Simulation summary

compound, symmetry, method, incompressibility [GPa]
Nb3Mo2Rh, P4/mmm, r²SCAN, 226
SrZn4Si2, "Cmmm, no. 65", r²SCAN, 73
MgSn3Te4, "Pm-3m, no. 221", r2SCAN+rVV10, 48
ordered Hf0.5Zr1.5O3S, "Pcca, no. 54", r²SCAN, 185
Co2FeSi, "P4/mmm, no. 123", r²SCAN, 209
Ca3S2Te, "P-3m1, no. 164", GGA-PBEsol, 53
BaAg2BSe4, I-42m, r²SCAN, 53
YCu4P2, "P42/mnm, no. 136", r²SCAN, 132
Sr2CoO2Cl2, "I4/mmm, no. 139", r2SCAN+U, 65
Y2CoPdC, P4/mmm, r²SCAN, 116
Co3Cu5, R-3m, GGA-PBEsol, 193
Tl5Sn3Br12, "P-62m, no. 189", r2SCAN+rVV10, 20
Ta2CoP, "P21/m, no. 11", r²SCAN, 251
ordered Sn0.25Si0.75O2, "Pmmm, no. 47", rigid-ion Morse (force field), 284
Mn4SnH2Si4B2O18, P-1, r2SCAN+U, 119
Sr2InN, "Cmcm, no. 63", r2SCAN+rVV10, 41